Computed values

| compound | space group | theory | result |
|---|---|---|---|
| Ba2(NO3)(OH)3 | P-62m | r²SCAN+rVV10 | volume of the conventional unit cell (Z = 1) 155.5 Å³ |
| RbCrSe2 | R-3m | LDA | unit-cell volume (hexagonal axes, Z = 3) 277.9 Å³ |
| CsRb2LiBr4 | Cmcm | r²SCAN+rVV10 | unit cell volume 1216 Å³; number of formula units Z 4; volume per atom 38.00 Å³ |
| TaNi6Cd | P4/mmm | N12 | unit cell volume 97.52 Å³; number of atoms in the cell 8 |
| MgNiO3 | R-3 | r²SCAN | cell volume (hexagonal axes, Z = 6) 278.4 Å³ |
| Pd4NiPt | P1 | SevenNet-l3i5 (machine-learned potential) | volume of the conventional unit cell 89.33 Å³; number of atoms in the cell 6 |
| NaHgAuSe2 | Pccm | r²SCAN+rVV10 | volume of the unit cell 254.4 Å³; number of formula units Z 2; volume per atom 25.44 Å³ |
| lithium orthotitanate | Cmcm | r²SCAN | cell volume V 355.0 Å³; number of formula units Z 4; volume per atom 9.860 Å³ |
| Li2CoO2 | P42/nmc | r²SCAN+U | unit cell volume 389.6 Å³; number of atoms in the cell 40 |
| CdI2-type palladium ditelluride | - | optB88-vdW | volume of the conventional unit cell (Z = 1) 77.97 Å³ |
| CaZn3Se3Te | R3m | GGA-PBEsol | cell volume V (hexagonal axes, Z = 3) 634.6 Å³ |
| Mn4Be3 | P6/mmm | r²SCAN | cell volume V 74.48 Å³; number of formula units Z 1; volume per atom 10.64 Å³ |
| InGa2AlAs4 | Pmm2 | r²SCAN | unit cell volume 193.0 Å³; number of formula units Z 1 |
| 2H-BaNiO3 | P63/mmc | PET-OMAD-S (machine-learned potential) | unit cell volume 129.9 Å³; number of atoms in the cell 10 |
| Ba2TiSnO6 | P4/mmm | r²SCAN | unit cell volume 134.3 Å³; number of formula units Z 1 |
| Ca3HfRh8 | P3m1 | r²SCAN+rVV10+SOC | unit cell volume 203.4 Å³; number of formula units Z 1 |
| GeBi2Te4 | R3m | rVV10 | unit cell volume (hexagonal axes, 21 atoms) 716.8 Å³; volume per atom 34.13 Å³ |
| CsRbNiC2 | P-6m2 | r²SCAN+rVV10 | unit cell volume (Z = 1) 124.3 Å³; volume per atom 24.86 Å³ |
| Co3Au | Pm-3m | GGA-PBE | unit cell volume 50.75 Å³; number of formula units Z 1 |
| Sr2Cu2S3 | C2/m | r²SCAN | unit cell volume (Z = 2) 287.6 Å³; volume per atom 20.54 Å³ |
| ordered In0.5Ga0.5AlO3 | Cm | GGA-PBE | volume of the conventional unit cell (20 atoms) 228.5 Å³ |
| Li2MnS2 | I212121 | r²SCAN | conventional cell volume 363.4 Å³; number of formula units Z 4 |
| NiTi2Ge2 | C2/m | GGA-PBEsol | cell volume (Z = 4) 290.7 Å³; volume per atom 14.53 Å³ |
| Bi2Sb2Te3 | R-3m | GGA-PBE | unit-cell volume (hexagonal axes, Z = 3) 721.4 Å³ |